Simulation summary

Task: estimate the vdW-DF-cx result for trigonal IrAl3 in P-3m1.
Answer: unit cell volume (4 atoms) 60.95 Å³

Task: estimate the r2SCAN result for trigonal In2Al2PAs3 in P3m1.
Answer: unit cell volume (8 atoms) 199.4 Å³ and volume per atom 24.93 Å³

Task: estimate the r2SCAN result for zircon-type YAsO4 in I41/amd.
Answer: conventional cell volume (Z = 4) 314.4 Å³

Q: What does r2SCAN give for Li2MoO3(TeO3) in R3?
A: The volume of the conventional unit cell (hexagonal axes) is 354.0 Å³, the number of formula units Z is 3 and the volume per atom is 11.80 Å³.

Task: estimate the PBE+D3(BJ) result for Mo2Se3Te in P3m1.
Answer: unit cell volume 124.2 Å³, number of formula units Z 1 and volume per atom 20.69 Å³

Q: What does r²SCAN+rVV10 give for triclinic C15H15N5O2 in P-1?
A: The volume of the unit cell (74 atoms) is 680.8 Å³.

Task: estimate the r2SCAN result for B4PAsSb2 in R3m.
Answer: cell volume (hexagonal axes) 369.5 Å³ and number of atoms in the cell 24

Q: What does MS0 give for TaV3Pt4 in Pmm2?
A: The unit cell volume is 117.7 Å³ and the number of atoms in the cell is 8.

Q: What does PET-OMat-S (machine-learned potential) give for monoclinic Ti2CoCu in Pm?
A: The unit cell volume (Z = 1) is 54.95 Å³ and the volume per atom is 13.74 Å³.

Task: estimate the r2SCAN result for hexagonal Nb2CN in P-6m2.
Answer: conventional cell volume (Z = 2) 87.42 Å³

Q: What does r2SCAN give for BaSrH2N2 in Amm2?
A: The unit-cell volume is 200.7 Å³ and the number of formula units Z is 2.

Q: What does r2SCAN give for monoclinic InGaNAs in Cm?
A: The unit cell volume is 300.9 Å³, the number of formula units Z is 4 and the volume per atom is 18.81 Å³.

Q: What does r2SCAN give for rhombohedral CsRbSn2O3 in R-3m?
A: The volume of the conventional unit cell (hexagonal axes, Z = 3) is 527.1 Å³.

Task: estimate the r²SCAN+U result for monoclinic Mn5VO8 in C2/m.
Answer: unit cell volume (56 atoms) 648.5 Å³

Q: What does r²SCANh give for hexagonal BaGa2O4 in P63?
A: The cell volume V (Z = 8) is 874.2 Å³.

Q: What does MACE-MPA-0 (machine-learned potential) give for rhombohedral Ti3Se in R-3c?
A: The conventional cell volume (hexagonal axes, 24 atoms) is 450.8 Å³.

Q: What does revPBE+D3 give for L21 Ni2NbSn?
A: The unit cell volume (16 atoms) is 226.7 Å³.

Q: What does PBEsol give for Si2GeSn in Cm?
A: The unit-cell volume is 152.1 Å³ and the number of formula units Z is 2.

Q: What does r2SCAN give for Ba6Pd in Pnma?
A: The conventional cell volume (Z = 4) is 1671 Å³.

Q: What does r²SCAN-L give for cubic NiSiP in F-43m?
A: The unit-cell volume (Z = 4) is 166.1 Å³ and the volume per atom is 13.84 Å³.

Task: estimate the r2SCAN result for hexagonal PrNi5Sn in P63/mmc.
Answer: conventional cell volume 409.1 Å³ and number of atoms in the cell 28

Task: estimate the revTPSS result for hexagonal SrAgAs in P-6m2.
Answer: cell volume (Z = 1) 75.03 Å³

Task: estimate the PBEsol result for Zr2MgAl in Pmmm.
Answer: unit-cell volume 79.84 Å³ and number of formula units Z 1

Task: estimate the r2SCAN result for tetragonal Co2ZrSi2 in I4/mmm.
Answer: unit-cell volume (Z = 2) 132.8 Å³

Task: estimate the r2SCAN result for orthorhombic Sc2GaGe2 in Immm.
Answer: unit cell volume 185.7 Å³ and number of formula units Z 2

Task: estimate the rev-vdW-DF2 result for CdSbAs in P3m1.
Answer: unit-cell volume (3 atoms) 78.37 Å³

Q: What does HSEsol give for rhombohedral Sr2SeS in R-3m?
A: The unit cell volume (hexagonal axes) is 338.8 Å³, the number of formula units Z is 3 and the volume per atom is 28.23 Å³.

Q: What does PBE give for cubic Hf4Os7As6 in Im-3m?
A: The unit-cell volume is 550.5 Å³ and the number of formula units Z is 2.

Q: What does SevenNet-l3i5 (machine-learned potential) give for tetragonal Pb2ZrNbO6 in P4/mmm?
A: The conventional cell volume is 144.7 Å³ and the number of atoms in the cell is 10.

Task: estimate the PBE+D3(BJ) result for tetragonal Zn2SSe in P-4m2.
Answer: volume of the unit cell 83.70 Å³ and number of formula units Z 1

Task: estimate the mBEEF result for trigonal Ni2CuAl3 in P3m1.
Answer: unit cell volume (6 atoms) 76.39 Å³

Q: What does PET-OMat-S (machine-learned potential) give for monoclinic Ga2InNAs2 in Cm?
A: The cell volume is 247.5 Å³ and the number of atoms in the cell is 12.